Q: What does r2SCAN meta-GGA give for SrPd(PO4)2 in P-3?
A: The E_above_hull is 20 meV per atom, the cohesive energy is 5.10 eV per atom and the mass density is 4.41 g/cm^3.

Q: What does r2SCAN meta-GGA give for FrAl(SO4)2 in P-3?
A: The E_above_hull is 0.0 meV per atom, the mass density is 4.06 g/cm^3 and the spin-orbit-corrected formation energy per atom is -2.045 eV per atom.

Q: What does r2SCAN meta-GGA give for BaAg(SO4)2 in C2/m?
A: The E_above_hull is 43 meV per atom, the cohesive energy is 4.48 eV per atom and the mass density is 4.01 g/cm^3.

Q: What does r2SCAN+rVV10 give for Cs2RbTlCl4 (cesium rubidium thallium chloride) in P2/m?
A: The E_above_hull is 36 meV per atom, the cohesive energy is 3.26 eV per atom, the mass density is 3.89 g/cm^3 and the spin-orbit-corrected formation energy per atom is -1.986 eV per atom.

Task: estimate the r2SCAN+rVV10 result for Cs5USe5 (cesium uranium selenide) in C2/m.
Answer: E_above_hull 65 meV per atom, cohesive energy 3.51 eV per atom, mass density 5.00 g/cm^3 and spin-orbit-corrected formation energy per atom -1.387 eV per atom

Task: estimate the r2SCAN+rVV10 result for Cs2HgGeCl6 in Fm-3m.
Answer: E_above_hull 29 meV per atom, cohesive energy 2.96 eV per atom, mass density 4.30 g/cm^3 and spin-orbit-corrected formation energy per atom -1.537 eV per atom

Q: What does r2SCAN+U+rVV10 give for RbSrMnCl5 (rubidium strontium manganese chloride) in C2/c?
A: The E_above_hull is 90 meV per atom and the mass density is 2.61 g/cm^3.

Task: estimate the r2SCAN meta-GGA result for Fr2SiO2(OH)2 in P-1.
Answer: E_above_hull 9 meV per atom, mass density 5.83 g/cm^3 and spin-orbit-corrected formation energy per atom -2.003 eV per atom

Task: estimate the r2SCAN+rVV10 result for LiPbSmCl6 (lithium lead samarium chloride) in P-31c (remark: 4f levels left out).
Answer: E_above_hull 59 meV per atom, mass density 3.94 g/cm^3 and spin-orbit-corrected formation energy per atom -2.091 eV per atom

Task: estimate the r2SCAN+rVV10 result for In2SeS2 in I4_1md.
Answer: E_above_hull 70 meV per atom, cohesive energy 3.50 eV per atom and mass density 4.10 g/cm^3

Task: estimate the r2SCAN+rVV10 result for AsPSe3 in Ima2.
Answer: E_above_hull 177 meV per atom, cohesive energy 2.87 eV per atom and mass density 2.95 g/cm^3

Task: estimate the r2SCAN meta-GGA result for Sr2PuO5 in C2/c.
Answer: E_above_hull 0.0 meV per atom, cohesive energy 5.70 eV per atom, mass density 6.49 g/cm^3 and spin-orbit-corrected formation energy per atom -3.137 eV per atom

Q: What does r2SCAN+U give for K2GaNpCl6 (potassium gallium neptunium chloride) in R3?
A: The E_above_hull is 104 meV per atom and the mass density is 3.00 g/cm^3.

Q: What does r2SCAN+U give for KCeVWO6 in Cm?
A: The E_above_hull is 46 meV per atom and the mass density is 6.86 g/cm^3.

Task: estimate the r2SCAN+rVV10 result for ordered Rb0.5K1.5InI3 in C2/m.
Answer: E_above_hull 31 meV per atom, cohesive energy 2.74 eV per atom, mass density 3.80 g/cm^3 and spin-orbit-corrected formation energy per atom -1.260 eV per atom

Task: estimate the r2SCAN+U result for BaPu(PO4)2 in C2/m.
Answer: E_above_hull 55 meV per atom and mass density 5.15 g/cm^3

Task: estimate the r2SCAN+rVV10 result for Fr3RhO3 (francium rhodium oxide) in P2_1/m.
Answer: E_above_hull 16 meV per atom, mass density 7.34 g/cm^3 and spin-orbit-corrected formation energy per atom -1.208 eV per atom

Task: estimate the r2SCAN meta-GGA result for Rb5RuO4F2 in Amm2.
Answer: E_above_hull 49 meV per atom, cohesive energy 3.80 eV per atom and mass density 3.94 g/cm^3

Task: estimate the r2SCAN meta-GGA result for BiMnSnO6 (bismuth manganese tin oxide) in P4_2nm.
Answer: E_above_hull 126 meV per atom, cohesive energy 4.43 eV per atom, mass density 7.37 g/cm^3 and spin-orbit-corrected formation energy per atom -1.501 eV per atom

Task: estimate the r2SCAN+rVV10 result for C16H18N2 in P-1.
Answer: E_above_hull 156 meV per atom, cohesive energy 4.89 eV per atom and mass density 1.30 g/cm^3

Task: estimate the r2SCAN+U result for Sr3LaCo2Ta2O12 in Pm.
Answer: E_above_hull 0.0 meV per atom, mass density 7.06 g/cm^3 and spin-orbit-corrected formation energy per atom -2.981 eV per atom

Q: What does r2SCAN+rVV10 give for WMo2Se4S2 in P3m1?
A: The E_above_hull is 21 meV per atom, the cohesive energy is 4.94 eV per atom, the mass density is 6.85 g/cm^3 and the spin-orbit-corrected formation energy per atom is -0.778 eV per atom.

Task: estimate the r2SCAN meta-GGA result for EuIr4In2Ge4 (europium iridium indium germanide) in I-42m.
Answer: E_above_hull 0.0 meV per atom, cohesive energy 5.20 eV per atom, mass density 11.4 g/cm^3 and spin-orbit-corrected formation energy per atom -0.543 eV per atom

Task: estimate the r2SCAN+rVV10 result for Na6CdBr6Cl2 in Fm-3m.
Answer: E_above_hull 9 meV per atom, cohesive energy 3.04 eV per atom and mass density 3.44 g/cm^3

Q: What does r2SCAN meta-GGA give for Bi2ScO4I in P4/mmm?
A: The E_above_hull is 56 meV per atom, the cohesive energy is 4.63 eV per atom, the mass density is 7.74 g/cm^3 and the spin-orbit-corrected formation energy per atom is -1.864 eV per atom.

Q: What does r2SCAN+rVV10 give for Pb4Bi2Te2Se5 in R-3m?
A: The E_above_hull is 0.0 meV per atom, the cohesive energy is 3.32 eV per atom, the mass density is 7.93 g/cm^3 and the spin-orbit-corrected formation energy per atom is -0.447 eV per atom.

Task: estimate the r2SCAN meta-GGA result for GeSi2As4 in I-42m.
Answer: E_above_hull 70 meV per atom, cohesive energy 3.56 eV per atom and mass density 4.55 g/cm^3

Task: estimate the r2SCAN meta-GGA result for TlGaSiO4 in P6_3.
Answer: E_above_hull 0.0 meV per atom, cohesive energy 5.23 eV per atom, mass density 5.64 g/cm^3 and spin-orbit-corrected formation energy per atom -2.209 eV per atom

Q: What does r2SCAN+rVV10 give for Ba3CeVS6 (barium cerium vanadium sulfide) in R-3c?
A: The E_above_hull is 0.0 meV per atom, the cohesive energy is 5.36 eV per atom and the mass density is 4.65 g/cm^3.

Task: estimate the r2SCAN meta-GGA result for perovskite-type RbNbO3 in Amm2.
Answer: E_above_hull 28 meV per atom, cohesive energy 5.84 eV per atom and mass density 5.45 g/cm^3

Task: estimate the r2SCAN+rVV10 result for K2CuCl3F in Amm2.
Answer: E_above_hull 52 meV per atom, cohesive energy 3.41 eV per atom and mass density 2.59 g/cm^3

Q: What does r2SCAN+rVV10 give for Cs4PmAc3S8 (cesium promethium actinium sulfide) in R-3m (remark: 4f levels left out)?
A: The E_above_hull is 10 meV per atom, the mass density is 4.99 g/cm^3 and the spin-orbit-corrected formation energy per atom is -2.158 eV per atom.